DFT-PBE run on EuZrF6 (Fm-3m, no. 225) finished: magnetic moment per formula unit = 7.00 μB
r2SCAN+rVV10 run on Eu7Er8NbTe16 (R-3m) (remark: 4f moments left out; the magnetic order is undecided) finished: magnetic moment per formula unit = 8.84 μB
r2SCAN+rVV10 run on ZrPo3 (P2_1/m, no. 11) finished: magnetic moment per formula unit = 0.00 μB
DFT (r2SCAN) run on TiNb5 (C2/m) finished: magnetic moment per formula unit = 0.00 μB
DFT (r2SCAN) run on La3Rh3Sb4 (I-43d, no. 220) finished: magnetic moment per formula unit = 0.00 μB
r2SCAN+rVV10 run on KIn2PuI6 (R3, no. 146) finished: magnetic moment per formula unit = 5.0 μB
DFT (r2SCAN) run on PtHg4 (Im-3m, no. 229) finished: magnetic moment per formula unit = 0.00 μB
hybrid DFT (HSE06) run on L12 CrPt3 (Pm-3m) finished: magnetic moment per formula unit = 3.11 μB
SCAN+rVV10 run on Fe7Sn (I4/mmm, no. 139) (remark: another spin order may be lower) finished: magnetic moment per formula unit = 17.58 μB
DFT (r2SCAN) run on WMo2Fe (Cmm2, no. 35) finished: magnetic moment per formula unit = 0.00 μB
r2SCAN+rVV10 run on CuAl5O8 (F-43m) finished: magnetic moment per formula unit = 0.00 μB
DFT (r2SCAN) run on Ta15V2In2 (P4/mmm, no. 123) (remark: the magnetic order is undecided) finished: magnetic moment per formula unit = 0.00 μB
r2SCAN+rVV10 run on MnPdO4 (C2/m, no. 12) (remark: not the ground state) finished: magnetic moment per formula unit = 3.0 μB
DFT (r2SCAN) run on La2WReN6 (R-3, no. 148) finished: magnetic moment per formula unit = 0.00 μB
r2SCAN+rVV10 run on CuSe (P2_1/c, no. 14) finished: magnetic moment per formula unit = 0.00 μB
r2SCAN+U run on CrF3 (R-3, no. 148) finished: magnetic moment per formula unit = 3.0 μB
DFT-PBEsol run on Mn2AlB2 MAB phase (Cmmm) (remark: other calculations of this phase find no net moment) finished: magnetic moment per formula unit = 0.67 μB
r2SCAN+rVV10 run on Zn3Ge2Te5 (R3m, no. 160) finished: magnetic moment per formula unit = 0.00 μB
DFT (r2SCAN) run on Hf2Ni3Si (P6_3/mmc, no. 194) finished: magnetic moment per formula unit = 0.00 μB
revTPSS run on Co2TiSi (Fm-3m, no. 225) finished: magnetic moment per formula unit = 2.0 μB
DFT-PBEsol run on LaVO2N (P2_12_12_1, no. 19) (remark: the magnetic order is undecided) finished: magnetic moment per formula unit = 0.00 μB
r2SCAN+U run on K4Co3F12 (C2/m, no. 12) (remark: the magnetic order is undecided) finished: magnetic moment per formula unit = 5.00 μB
r2SCAN+rVV10 run on Cs3AgF6 (I4/mmm) finished: magnetic moment per formula unit = 0.00 μB
HISS run on HfMoO4 (I41/amd) finished: magnetic moment per formula unit = 2.00 μB
DFT-PBEsol run on Ag2MnF4 (Fmmm) finished: magnetic moment per formula unit = 0.00 μB
hybrid DFT (HSE06) run on rhombohedral PbNb2O6 (R3m, no. 160) finished: magnetic moment per formula unit = 0.00 μB
DFT (r2SCAN) run on Ra3Tm4O9 (R-3, no. 148) (remark: 4f moments left out) finished: magnetic moment per formula unit = 0.00 μB
r2SCAN+rVV10 run on V2AlAs3 (P3, no. 143) finished: magnetic moment per formula unit = 0.61 μB
r2SCAN+rVV10 run on La7AcO8Te2Se2 (Amm2, no. 38) finished: magnetic moment per formula unit = 0.00 μB
r2SCAN+U run on LiNi2O4 (Imma, no. 74) finished: magnetic moment per formula unit = 1.00 μB
DFT (r2SCAN) run on Fe4AlGe (P3m1, no. 156) finished: magnetic moment per formula unit = 9.46 μB
DFT (r2SCAN) run on NiCu (P63/mmc) finished: magnetic moment per formula unit = 0.00 μB